Simulation summary

DFT-LDA run on RbKI2O6 in Pm finished: unit-cell volume (10 atoms) = 164.4 Å³
r²SCAN run on Sc2N in R-3m finished: unit-cell volume (hexagonal axes) = 289.3 Å³, number of formula units Z = 6, volume per atom = 16.07 Å³
r²SCAN run on InBr in Pm-3m finished: unit-cell volume = 62.55 Å³, number of atoms in the cell = 2
GGA-PBEsol run on NbW in Cmme finished: unit-cell volume = 132.7 Å³, number of atoms in the cell = 8
r²SCAN run on Zr2GaB in R-3m finished: unit-cell volume (hexagonal axes) = 212.5 Å³, number of atoms in the cell = 12, volume per atom = 17.71 Å³
GGA-PBEsol run on Zn3HfSe2Br6 in P21/c finished: unit-cell volume (24 atoms) = 655.0 Å³
r²SCAN+D4 run on YSbS3 in P2_1/m finished: unit-cell volume (10 atoms) = 230.1 Å³
GGA-PBEsol run on BaLaNb2O6 in P4/mmm finished: unit-cell volume (10 atoms) = 132.8 Å³
GGA-PBE run on HfS in Fm-3m finished: unit-cell volume (Z = 4) = 137.2 Å³
GGA-PBEsol run on Nb3N2 in R-3c finished: unit-cell volume (hexagonal axes) = 365.4 Å³, number of atoms in the cell = 30, volume per atom = 12.18 Å³
PET-OMat-S (machine-learned potential) run on Heusler TbPd2Sn finished: unit-cell volume = 315.5 Å³, number of formula units Z = 4
r²SCAN+rVV10 run on Cs2SnI3Br3 in Fmm2 finished: unit-cell volume = 1421 Å³, number of atoms in the cell = 36
r²SCAN run on MnAlSi in Fdd2 finished: unit-cell volume = 296.6 Å³, number of formula units Z = 8
AM05 run on Bi2O2S in Pnnm finished: unit-cell volume = 174.6 Å³, number of formula units Z = 2
SevenNet-l3i5+D3(BJ) (machine-learned potential) run on CdSbO2F in P2_1/m finished: unit-cell volume (Z = 2) = 156.1 Å³
GGA-PBEsol run on Sr3In4Ge2 in C2/m finished: unit-cell volume (Z = 2) = 494.8 Å³
MS1 run on NaKTl2Br4 in Cmmm finished: unit-cell volume = 567.8 Å³, number of atoms in the cell = 16
HSE run on Ba6SSe3Te2 in C2/m finished: unit-cell volume = 916.6 Å³, number of atoms in the cell = 24
r²SCAN run on Lu5Pd2Cu2 in I4/mmm finished: unit-cell volume = 376.9 Å³, number of atoms in the cell = 18
GFN1-xTB (tight binding) run on B4N3P in Cm finished: unit-cell volume (16 atoms) = 117.9 Å³
PBE+U run on MnI2O6 in P2_1 finished: unit-cell volume = 298.6 Å³, number of atoms in the cell = 18
r²SCAN run on In2SbTe in R-3m finished: unit-cell volume (hexagonal axes) = 348.5 Å³, number of formula units Z = 3
r²SCAN run on Ca4GaP in P4/mmm finished: unit-cell volume = 178.6 Å³, number of formula units Z = 1
SevenNet-l3i5 (machine-learned potential) run on HfNb3O8 in Immm finished: unit-cell volume = 298.2 Å³, number of formula units Z = 2
r²SCAN run on TiZrMo2Si2 in I4mm finished: unit-cell volume = 196.3 Å³, number of formula units Z = 2
DFT-LDA run on KBa2SbO in P4/mmm finished: unit-cell volume = 143.2 Å³, number of atoms in the cell = 5, volume per atom = 28.63 Å³
EAM (force field) run on Ni3Fe in R-3m finished: unit-cell volume (hexagonal axes, Z = 3) = 132.6 Å³
r²SCAN run on LuPtSi in Pnma finished: unit-cell volume (Z = 4) = 212.5 Å³
r²SCAN+rVV10 run on Sr2BiAs2 in P4/mbm finished: unit-cell volume = 283.9 Å³, number of formula units Z = 2, volume per atom = 28.39 Å³
r²SCAN+rVV10 run on UHTeBr in R3m finished: unit-cell volume (hexagonal axes, 12 atoms) = 291.0 Å³
r²SCAN run on MnIrF6 in R-3 finished: unit-cell volume (hexagonal axes) = 299.3 Å³, number of formula units Z = 3
r²SCAN+rVV10 run on AuAsI in P-1 finished: unit-cell volume = 181.1 Å³, number of formula units Z = 2, volume per atom = 30.19 Å³